We ran r2SCAN+rVV10 with HSE06 band edges on the cubic GaN(100)/Ba$_5$Sb$_4$(001) interface and found that its valence band offset ΔE$_v$ (positive if lower in Ba$_5$Sb$_4$) is -1.23 eV and its conduction band offset ΔE$_c$ (positive if lower in Ba$_5$Sb$_4$) is 1.06 eV. When BeZnGe2Sb4 [I-4] is calculated with r2SCAN, the frequency of the lowest Γ-point optical mode (negative values denote imaginary frequencies) is 64.15 1/cm.